Simulation summary

crystalline Fe₃Sn₂
functional: r²SCAN
reaction volume change ΔV/V_0 (elements → compound): -9.06 %
ΔH_f: 9.85 kJ/mol
decomposition energy (compound minus competing phases): 10.0 kJ/mol

NbNiAs (Pnma), (100) surface, film thickness 9.4 Å
functional: PBEsol+DMFT
Sommerfeld coefficient γ: 5.988 mJ/(mol K²)

trirutile-type Bi₂MgO₆
functional: r²SCAN
isochoric molar heat capacity at 50 K: 27.9 J/(mol K)
isochoric molar heat capacity at 100 K: 72.9 J/(mol K)
isochoric molar heat capacity at 200 K: 138.6 J/(mol K)
isochoric molar heat capacity at 298 K: 173.7 J/(mol K)
isochoric molar heat capacity at 600 K: 208.8 J/(mol K)
isochoric molar heat capacity at 1000 K: 218.7 J/(mol K)

Ca₂LaAu₂ (P2₁/m)
functional: r²SCAN
hull distance: 65 meV atom⁻¹
E_coh: 3.67 eV/atom
total DOS at the Fermi energy: 0.71 per eV per atom
unrenormalised electronic heat capacity coefficient: 8.35 mJ/(mol K²)
ρ: 6.78 g/cm3
formation energy with SOC: -0.701 eV/atom

CaPd₄Sn₆ (I4̄2m)
functional: r²SCAN
hull distance: 85 meV atom⁻¹
E_coh: 3.90 eV/atom
total DOS at the Fermi energy: 0.53 per eV per atom
unrenormalised electronic heat capacity coefficient: 13.9 mJ/(mol K²)
ρ: 7.86 g/cm3
formation energy with SOC: -0.439 eV/atom

MoPt (P4/mmm)
functional: GGA-PBEsol
lowest zone-center optical phonon frequency (negative if imaginary): 136.5 cm^-1
orientation-averaged linear thermal expansion coefficient α_L(300 K): 8.554 ppm/K
α_⊥c(300 K): 10.16 ppm/K
CTE ∥ c at 300 K: 5.330 ppm/K
Grüneisen constant γ at 300 K: 2.866
C_p at 300 K: 49.96 J/(mol K)

Au₄Al in which Pt and In respectively replace 3 of 16 Au and 1 of 4 Al atoms
functional: r²SCAN
remark: it fails the test of stability
reaction volume change ΔV/V_0 (elements → compound): -2.40 %
ΔH_f: -0.277 eV/atom
decomposition energy (compound minus competing phases): 0.085 eV/atom

Ni₂Pt₄Cu₃ (C2/m)
functional: r²SCAN
hull distance: 24 meV atom⁻¹
E_coh: 4.99 eV/atom
total DOS at the Fermi energy: 0.62 per eV per atom
unrenormalised electronic heat capacity coefficient: 13.14 mJ/(mol K²)
ρ: 15.26 g/cm3
formation energy with SOC: -0.122 eV/atom

Fe₆Ge₅ (C2/m)
functional: r²SCAN
vibrational entropy S_vib at T = 50 K: 25 J/(mol K)
vibrational entropy S_vib at T = 100 K: 102 J/(mol K)
vibrational entropy S_vib at T = 200 K: 243 J/(mol K)
vibrational entropy S_vib at T = 298 K: 342 J/(mol K)
vibrational entropy S_vib at T = 600 K: 526 J/(mol K)
vibrational entropy S_vib at T = 1000 K: 664 J/(mol K)

TiFe₃Al₂ (P4/mmm), (101) surface, film thickness 10.9 Å
functional: PBEsol+DMFT
Sommerfeld coefficient γ: 51.852 mJ/(mol K²)

Hf5CuZn4 (P4/mmm)
functional: r²SCAN
hull distance: 36 meV atom⁻¹
E_coh: 4.36 eV/atom
total DOS at the Fermi energy: 0.52 per eV per atom
unrenormalised electronic heat capacity coefficient: 12.3 mJ/(mol K²)
ρ: 11.57 g/cm3
formation energy with SOC: -0.201 eV/atom

Mn₂Zr₂CGe₂ (I4/mmm)
functional: PBEsol+DMFT
Sommerfeld coefficient γ: 55.377 mJ/(mol K²)

LaFeGa₃ (I4mm)
functional: PBEsol+DMFT
Sommerfeld coefficient γ: 39.030 mJ/(mol K²)

SrAg₂S₂ (P3̄m1)
functional: r²SCAN
entropy S at T = 298.15 K: 205.20 J/(mol K)

SmMoO₄F (P2₁/c)
functional: r²SCAN
vibrational entropy S_vib at T = 50 K: 14.0 J/(mol K)
vibrational entropy S_vib at T = 100 K: 45.5 J/(mol K)
vibrational entropy S_vib at T = 200 K: 108.5 J/(mol K)
vibrational entropy S_vib at T = 298 K: 157.5 J/(mol K)
vibrational entropy S_vib at T = 600 K: 261.8 J/(mol K)
vibrational entropy S_vib at T = 1000 K: 346.5 J/(mol K)

KRh₂P₂ (I4/mmm)
functional: PBEsol+DMFT
Sommerfeld coefficient γ: 3.565 mJ/(mol K²)

Cu3Au-type VIr₃, (311) surface, film thickness 3.4 Å
functional: PBEsol+DMFT
Sommerfeld coefficient γ: 19.072 mJ/(mol K²)

Co-substituted Pt₂Al₃ (1 of 8 Pt sites)
functional: r²SCAN
reaction volume change ΔV/V_0 (elements → compound): 1.21 %
ΔH_f: -0.991 eV/atom
decomposition energy (compound minus competing phases): 0.020 eV/atom

Ti6MoIr5 (Cmmm)
functional: r²SCAN
hull distance: 23 meV atom⁻¹
E_coh: 6.65 eV/atom
total DOS at the Fermi energy: 0.63 per eV per atom
unrenormalised electronic heat capacity coefficient: 17.8 mJ/(mol K²)
ρ: 12.48 g/cm3
formation energy with SOC: -0.867 eV/atom

PtPdAgGa (P4mm), in the PtPdAgAl lattice
functional: PBEsol+DMFT
Sommerfeld coefficient γ: 2.504 mJ/(mol K²)

VTe₂ (P6̄m2), in the MoTe₂ lattice
functional: PBEsol+DMFT
Sommerfeld coefficient γ: 21.210 mJ/(mol K²)

TaHfWMo (F-43m)
functional: GGA-PBEsol
lowest zone-center optical phonon frequency (negative if imaginary): 157.9 cm^-1
orientation-averaged linear thermal expansion coefficient α_L(300 K): 6.535 ppm/K
Grüneisen constant γ at 300 K: 1.764
C_p at 300 K: 100.00 J/(mol K)
entropy S at T = 298.15 K: 149.16 J/(mol K)

CsVN₂ (Fd3̄m)
functional: r²SCAN
vibrational entropy S_vib at T = 50 K: 14.0 J/(mol K)
vibrational entropy S_vib at T = 100 K: 36.0 J/(mol K)
vibrational entropy S_vib at T = 200 K: 73.2 J/(mol K)
vibrational entropy S_vib at T = 298 K: 102.0 J/(mol K)
vibrational entropy S_vib at T = 600 K: 162.4 J/(mol K)
vibrational entropy S_vib at T = 1000 K: 210.8 J/(mol K)

CuMg₂GeSe₄ (I4̄2m)
functional: r2SCAN+rVV10
hull distance: 132 meV atom⁻¹
E_coh: 3.58 eV/atom
total DOS at the Fermi energy: 0.41 per eV per atom
unrenormalised electronic heat capacity coefficient: 7.84 mJ/(mol K²)
ρ: 4.20 g/cm3